Simulation summary

Task: estimate the r²SCAN result for Hf4ZnIn2 (Cmmm).
Answer: occupation n_5p per In atom 2.1 and band center ε_5p − E_F of occupied In states -3.09 eV

Task: estimate the r²SCAN result for Sc3Cu4Sn4 (Immm).
Answer: occupation n_3d per Sc atom 1.9, band center ε_3d − E_F of occupied Sc states -1.87 eV, occupation n_3d per Cu atom 9.7, band center ε_3d − E_F of occupied Cu states -3.45 eV, occupation n_5s per Sn atom 1.4 and band center ε_5s − E_F of occupied Sn states -8.08 eV